Simulation summary

Compound & Space group & System & Functional & Remark & Result & lab value \\
\hline
Zr2Rh4Pt2B & I4/mmm & - & r²SCAN & - & shear modulus 94.0 GPa; elastic modulus 249 GPa; Poisson's ratio (μ) 0.33; calculated density 12.5 g/cm3; modulus of hydrostatic compression 239 GPa; universal anisotropy index (5G_V/GR + KV/KR − 6) 0.08 & - \\
Sc4AgAu2Zn & R-3m & - & r²SCAN & - & 3d-projected electron count per Zn site in the occupied bands 9.9; occupied Zn 3d band center relative to the Fermi level -7.41 eV & - \\
LiNbO3 & P4mm & - & r²SCAN & - & E_form -2.71 eV/atom & LiNbO3 (hexagonal, R3c): formation enthalpy -1365.2 kJ/mol, or -2.8299 eV/atom (298 K) \\
MgIr4B4 & P4_2/n & - & r²SCAN & - & E_form -0.36 eV/atom & - \\
Hf2ZrCo & Pnma & - & r²SCAN & - & Hf 5d partial density of states at the Fermi level per eV per Hf atom 1.15; Zr 4d partial density of states at the Fermi level per eV per Zr atom 1.16; Co 3d partial density of states at the Fermi level per eV per Co atom 0.68 & - \\
FePd8Al2 & C2/m & - & r²SCAN & - & log-log slope of magnetic moment versus volume 0.15; modulus of hydrostatic compression 171 GPa & - \\
Cs3Ca2At2Cl5 & I4/mmm & - & HSE & - & calculated bandgap energy 4.80 eV & - \\
BaBiO2F & P2_1/m & - & r²SCAN & - & wavenumber of the highest-lying longitudinal polar phonon 635 cm⁻¹ & - \\
AgRu2(P2O7)2 & P-1 & evaluated at temperature T = 300 K & r²SCAN & - & a-axis κph within one 100 nm crystallite 2.4 W/(m K); c-axis κph within one 100 nm crystallite 1.5 W/(m K) & - \\
ZrMoO5 & C2/c & Na at an interstitial site (Na_i) & r²SCAN, against HSE06's band edges & - & donor ionization energy 0.82 eV; min(ET − EV, EC − ET) for the deepest defect level 0.82 eV & - \\
MgHgS2 & I-42d & - & r²SCAN & - & shear modulus 18 GPa; elastic modulus 48 GPa & - \\
CaScS2F & P4/nmm & - & r²SCAN & - & vibrational frequency with the highest IR intensity 210 cm⁻¹; IIR of the strongest band 984 km/mol; total infrared absorption intensity 2948 km/mol; wavenumber of the highest-lying longitudinal polar phonon 472 cm⁻¹ & - \\
K2NiBr5 & I4mm & - & MS1 & - & maximum local spin moment 0.964 μ_B & - \\
Th6Mn23-type Yb6Fe23 & - & - & r²SCAN & - & reflectance trough wavelength 560 nm; reflectance R(λ_dip) 52 % & - \\
Cu2ZrTe2Se & C2/m & conduction electrons & r²SCAN+SOC & The undoped crystal's own electrons and holes change the coefficient by 10 μV/K or more up to 10¹⁸ per cm³ at 300 K, up to 10¹⁹ at 600 K and up to 10²⁰ at 900 K, and the second set's often at heavier doping and lower temperature too. Those values, of which some even have their sign reversed, hang on the gap, and on giving electrons and holes the same relaxation time. r2SCAN usually makes a gap too narrow. HSE06 gives these bands a gap of 0.60 eV & Seebeck coefficient S at T = 600 K and doping concentration 1e+18 cm⁻³ 58 uV/K; Seebeck coefficient S at T = 600 K and doping concentration 1e+19 cm⁻³ -170 uV/K; Seebeck coefficient S at T = 600 K and doping concentration 1e+20 cm⁻³ -208 uV/K; Seebeck coefficient S at T = 600 K and doping concentration 1e+21 cm⁻³ -46 uV/K & - \\
NaBaNpBr6 & P-31c & - & r²SCAN+U & - & abs(CQ) for Ba 0.498 MHz; highest nuclear quadrupole resonance frequency of barium 0.249 MHz; Vzz(Br) 8.14 ×10²¹ V/m²; electric field gradient asymmetry η at the bromine nucleus 0.84; abs(CQ) for Br 60.7 MHz; highest nuclear quadrupole resonance frequency of bromine 33.8 MHz & - \\